Calculated properties

crystal & symmetry & case & theory & remark & result \\
\hline
Ba2O9P2Te & #2 & antisite Ba on the Te sublattice (BaTe) & r2SCAN with HSE06 band edges & - & charge-state transition level (2−/−) referenced to the VBM 2.02 eV; charge-state transition level (2−/−) under the CBM 3.14 eV \\
α-Al2O3 & R-3c & C on Al's site next to Hf on Al's site & r²SCAN & C_Al–Hf_Al(0) has rearranged away from the named sites; C_Al–Hf_Al(-2) has rearranged away from the named sites & charge-state transition level (2−/0) referenced to the VBM 5.04 eV \\
ScRhF6 & R-3 & interstitial Rh & r2SCAN with HSE06 band edges & - & charge-state transition level (2+/3+) referenced to the VBM 0.32 eV; charge-state transition level (2+/3+) under the CBM 4.00 eV; charge-state transition level (+/2+) referenced to the VBM 1.43 eV; charge-state transition level (+/2+) under the CBM 2.89 eV; charge-state transition level (0/+) referenced to the VBM 2.65 eV; charge-state transition level (0/+) under the CBM 1.68 eV \\
h-BN & P63/mmc & C on B's site next to C on B's site & HSE & - & charge-state transition level (+/2+) referenced to the VBM 2.08 eV; charge-state transition level (+/2+) under the CBM 3.48 eV; charge-state transition level (0/+) referenced to the VBM 3.79 eV; charge-state transition level (0/+) under the CBM 1.76 eV; charge-state transition level (−/0) referenced to the VBM 5.25 eV; charge-state transition level (−/0) under the CBM 0.30 eV \\
GaLu5S9 & #2 & Ga vacancy defect (VGa) & r2SCAN with HSE06 band edges & further charges may be stable & charge-state transition level (3−/−) referenced to the VBM 1.77 eV; charge-state transition level (3−/−) under the CBM 0.99 eV \\
rhombohedral aluminum fluoride & - & substitutional Be impurity at the Al site (BeAl) & HSE & further charges may be stable & charge-state transition level (0/+) referenced to the VBM 1.19 eV; charge-state transition level (0/+) under the CBM 9.33 eV; charge-state transition level (−/0) referenced to the VBM 1.85 eV; charge-state transition level (−/0) under the CBM 8.67 eV \\
cotunnite HfO2 & Pnma & Al on Hf's site & HSE & - & charge-state transition level (−/+) referenced to the VBM 1.58 eV; charge-state transition level (−/+) under the CBM 3.40 eV \\
α-BeI2 & Ibam & Se on I's site & r2SCAN+rVV10 with HSE06 band edges & - & charge-state transition level (0/+) referenced to the VBM 0.48 eV; charge-state transition level (0/+) under the CBM 4.29 eV; charge-state transition level (−/0) referenced to the VBM 1.73 eV; charge-state transition level (−/0) under the CBM 3.05 eV \\
AlLa3O6 & #36 & Al interstitial (Al_{i}) & r2SCAN with HSE06 band edges & further charges may be stable & charge-state transition level (+/3+) referenced to the VBM 4.18 eV; charge-state transition level (+/3+) under the CBM 1.62 eV \\
Dy2O3 & Ia-3 & interstitial Zn & HSE & 4f levels left out & charge-state transition level (0/2+) referenced to the VBM 4.31 eV; charge-state transition level (0/2+) under the CBM 1.17 eV; charge-state transition level (−/0) referenced to the VBM 4.89 eV; charge-state transition level (−/0) under the CBM 0.60 eV; charge-state transition level (2−/−) referenced to the VBM 5.26 eV; charge-state transition level (2−/−) under the CBM 0.22 eV \\
CdZn3Se4 & P-4m2 & Se on Cd's site & HSE & further charges may be stable & charge-state transition level (+/2+) referenced to the VBM 0.02 eV; charge-state transition level (+/2+) under the CBM 2.08 eV; charge-state transition level (0/+) referenced to the VBM 0.44 eV; charge-state transition level (0/+) under the CBM 1.67 eV; charge-state transition level (2−/0) referenced to the VBM 1.76 eV; charge-state transition level (2−/0) under the CBM 0.35 eV \\
Si2N2O (disilicon dinitride oxide) & #36 & B-H pair (B_{Si}–H_{i}) & r²SCAN & - & charge-state transition level (0/+) referenced to the VBM -0.24 eV \\
cassiterite (tin dioxide) & - & Ga-N pair (GaSn–NO) & r²SCAN & Ga_Sn–N_O(+3) has rearranged away from the named sites & charge-state transition level (−/3+) referenced to the VBM 0.72 eV \\
beta-gallium oxide & - & S-Ti pair (SO–TiGa) & PBE0 & S_O–Ti_Ga(+5) may not be converged & charge-state transition level (3+/5+) referenced to the VBM 1.35 eV \\
Ca2O3Zn & #36 & H interstitial (H_{i}) & DD-RSH-CAM & - & charge-state transition level (−/+) referenced to the VBM 4.70 eV; charge-state transition level (−/+) under the CBM 1.10 eV \\
SrAlF5 & P21/c & interstitial Al & r2SCAN with HSE06 band edges & further charges may be stable & charge-state transition level (+/3+) referenced to the VBM 6.66 eV; charge-state transition level (+/3+) under the CBM 3.15 eV \\